First-principles data

[r2SCAN] La2ScSbO7 [Imma, #74]: bulk modulus = 167 GPa
[r2SCAN] AgScSe2 [P2_12_12_1, #19]: highest phonon frequency = 277 cm-1, highest longitudinal phonon frequency at gamma = 277 cm-1, mean phonon frequency = 131 cm-1, Debye temperature of the mean phonon frequency = 251 K, widest phonon gap = 0 cm-1, zero point energy = 24.3 meV/atom
[r2SCAN] YNiSi2 [R-3m]: states at the Fermi level per eV per atom of its element (Y 4d) = 0.55, states at the Fermi level per eV per atom of its element (Ni 3d) = 0.24, states at the Fermi level per eV per atom of its element (Si 3p) = 0.16
[HSE06] AuSiAs [R3m]: computed smallest direct gap = 1.979 eV
[the Bethe-Salpeter equation (on r2SCAN's bands)] 3R-CuGaO2: binding energy of the lowest singlet exciton by the Bethe-Salpeter equation = 0.274 eV, separation of the lowest singlet from the first that isn't dark = 249 meV, height of the lowest singlet exciton above the lowest triplet = 114.2 meV
[r2SCAN] Ag8Sb5As3S16 [P1, #1]: electron density of states mass = 2.1 m_e, effective density of conduction states at 300 K = 7.7e+19 per cm³, distance to the next conduction band = 0.02 eV, hole mass = 1.1 m_e, hole density of states mass = 1.6 m_e, effective density of valence states at 300 K = 5.3e+19 per cm³
[r2SCAN+rVV10 shifted to the HSE06 gap] Fr2Rb2OAt2 [I4/mmm, #139]: refractive index at 589 nm (across c) = 1.84, refractive index at 589 nm (along c) = 2.02
[r2SCAN] Y2Mn3FeSi4 [P-4m2, #115]: log moment slope with log volume = 1.17, hydrostatic bulk modulus = 95.7 GPa
[r2SCAN] NbPt2Be [P4/mmm, #123]: resistivity times mean free path along worst axis = 16.9 ×10⁻¹⁶ Ω m²
[r2SCAN] BiNiSe [P2_13, #198]: net moment = 0.00 μB/atom
[SevenNet-l3i5 (machine-learned potential)] V4AgTe8 [I-4m2], neutral Te vacancy (4-fold site), 26-atom cell, from the pure elements: defect formation energy = 1.18 eV
[r2SCAN+rVV10] BaSn4Te5 [Immm]: distance to the next valence band = 0.53 eV
[r2SCAN+rVV10 with HSE06 band edges] I41/amd TaBO4(100) on Pm-3m PbTiO3(110): valence offset (film less substrate) = -0.85 eV, conduction offset (film less substrate) = 1.73 eV
[r2SCAN+U] parageorgbokiite (Cu5O2(SeO3)2Cl2): energy above hull = 0.0 meV/atom, density = 4.82 g/cm³
[HSE06 + SOC] Rb2PbCr2O8 [R-3m, #166], mobile holes (h⁺) (remark: The holes are so heavy that they may hop rather than move in bands, which the calculation assumes): highest power factor over relaxation time (300 K) = 14 ×10¹⁰ W/(m K² s), highest power factor over relaxation time (600 K) = 16 ×10¹⁰ W/(m K² s), highest power factor over relaxation time (900 K) = 17 ×10¹⁰ W/(m K² s)
[r2SCAN] ZrPd8Bi2 [P-1, #2]: states at Fermi level with spin-orbit coupling = 0.47 per eV per atom
[r2SCAN+rVV10] SrH4P2O6 [P-1]: mean Bader charge (Sr) = 1.71 e, mean Bader charge (H) = 0.04 e, mean Bader charge (P) = 3.66 e, mean Bader charge (O) = -1.53 e
[r2SCAN] Zr6Co5Ir [Cmmm]: nearest neighbours (Zr–Co) = 2.76 Å, nearest neighbours (Zr–Ir) = 2.81 Å
[r2SCAN] MgZn4Ga [F-43m]: states at the Fermi level = 0.29 per eV per atom
[optB88-vdW] (101) WPtAu surface [P4/nmm, #129], 8.1 Å film: density of states within about 0.2 eV of the Fermi level = 0.634 states/eV per atom
[r2SCAN] MgReF6 [R-3]: electron density of states mass = 34 m_e, effective density of conduction states at 300 K = 5e+21 per cm³, distance to the next conduction band of its spin = 0.00 eV, distance to the conduction bottom of the other spin = 1.62 eV, hole mass = 12 m_e, hole density of states mass = 12 m_e
[r2SCAN] CuRh2Te4 [Fd-3m]: density = 7.73 g/cm³, energy above competing phases = 1 meV/atom, cohesive energy = 3.81 eV/atom, states at Fermi level = 0.46 per eV per atom
[r2SCAN] NaSmCoTaO6 [Pmn21]: static permittivity = 28.1
[r2SCAN+rVV10 with HSE06 band edges] BaCaZnP2 [Cmc2_1, #36], La_Ca center, in the growth that favours it most: formation energy with Fermi level in mid gap = 0.16 eV
[r2SCAN+rVV10] 2H-MoTe2 [P6_3/mmc, #194]: net moment = 0.00 μB/atom
[GFN1-xTB (tight binding)] Mo2W2Se7S [Cm] (remark: doubtful: it relaxed to a cell whose proportions differ from the given one's by over 8%): lowest optical phonon at the zone centre (negative if imaginary) = 21.11 cm⁻¹
[r2SCAN] Mg2Pd3Al [Cmmm, #65]: energy of formation = -0.80 eV/atom
[r2SCAN] (010) Y2CrSbO7 surface [Imma, #74] (remark: may be polar): surface energy = 1.50 J/m2
[HSE06] SrCaCuTe3 [Cmcm, #63]: computed band gap = 0.00 eV
[r2SCAN with HSE06 band edges] HfSiO4 [I41/amd], interstitial O, in the growth that favours it most (remark: further charges may be stable): formation energy with Fermi level at valence band top (charge +1) = 2.88 eV, formation energy with Fermi level at valence band top (charge 0) = 3.82 eV, formation energy with Fermi level at valence band top (charge -1) = 6.96 eV, formation energy with Fermi level at valence band top (charge -2) = 10.10 eV
[HISS+SOC] CaSiSeO6 [P312]: computed band gap = 6.78 eV
[HSE06 with r2SCAN's spin-orbit shift] BN/PdSe2 heterobilayer: computed lower sheet's gap = 2.25 eV, computed upper sheet's gap = 5.65 eV